Simulation summary

formula	symmetry	case	theory	remark	result
barium iridium oxide Ba2IrO6	#225	-	MACE-MPA-0 (machine-learned potential)	-	lowest optical phonon at the zone centre (negative if imaginary) -68.56 cm⁻¹
indium oxide In2O	-	2D sheet	r2SCAN+rVV10	-	work function 4.4 eV
Na2TlIrF8	Cmmm	-	r2SCAN meta-GGA	-	nearest neighbours (Ir–F) 1.99 Å; nearest neighbours (Tl–F) 2.10 Å; nearest neighbours (Na–F) 2.22 Å
La-Sc-Co compound La2ScCo9	#166	-	r2SCAN meta-GGA	-	field gradient Vzz (La) -10.7 ×10²¹ V/m²; field gradient's asymmetry (La) 0.00; quadrupole coupling size (La) 53.2 MHz; highest NQR line (La) 11.4 MHz; field gradient Vzz (Sc) 3.87 ×10²¹ V/m²; field gradient's asymmetry (Sc) 0.00
amorphous SiO2–GeO2 (56 mol% SiO2, 44 mol% GeO2)	-	-	r2SCAN+rVV10	a learned potential made the glass; the cells have voids	density 2.86 g/cm³
manganese indium tantalum oxide Mn2InTaO6	#146	calculated at 300 K	r2SCAN+U	-	lattice thermal conductivity 5.4 W/(m K); isotopically pure lattice thermal conductivity 5.4 W/(m K); lattice thermal conductivity in 100 nm grains 3.3 W/(m K); lattice thermal diffusivity 1.9 mm²/s; isochoric heat capacity 2.78 MJ/(m³ K); heat capacity weighted anharmonic linewidth percent of frequency 3.0
Au6Sn12Ge	R-3	-	r2SCAN meta-GGA	-	nearest neighbours (Au–Sn) 2.78 Å; nearest neighbours (Sn–Ge) 2.82 Å
C7H12Ag3N3O6S	#2	-	r2SCAN+rVV10	-	shear modulus 9.8 GPa; Young's modulus 26.9 GPa; Poisson ratio 0.37; density 3.13 g/cm³; hydrostatic bulk modulus 28.7 GPa; universal anisotropy index 6.5
LiCaSb	F-43m	-	AFQMC on cohesion (with the RPA's size correction)	-	cohesive energy by AFQMC 3.07 eV per atom; share of the cohesive energy that comes from correlation 39 %
AsAu2CsSe4	#23	-	r2SCAN+rVV10 shifted to the HSE06 gap	-	refractive index at long wavelengths 2.57; electronic permittivity 6.62; refractive index at 589 nm 3.20; birefringence at long wavelengths 0.267; birefringence at 589 nm 0.471; onset of direct absorption at 1 per μm 2.01 eV
La3Ni6Sb5	Pmmn	-	r2SCAN meta-GGA	-	states at the Fermi level per eV per atom of its element (La 5d) 0.58; states at the Fermi level per eV per atom of its element (La 4f) 0.093; states at the Fermi level per eV per atom of its element (Ni 3d) 0.74; states at the Fermi level per eV per atom of its element (Sb 5s) 0.021; states at the Fermi level per eV per atom of its element (Sb 5p) 0.38
Mg5Au4Zn2	C2/m	-	r2SCAN meta-GGA	-	electrons per atom (filled shells, Au 5d) 9.8; band centre from the Fermi level (filled shells, Au 5d) -5.25 eV; electrons per atom (filled shells, Zn 3d) 10; band centre from the Fermi level (filled shells, Zn 3d) -7.82 eV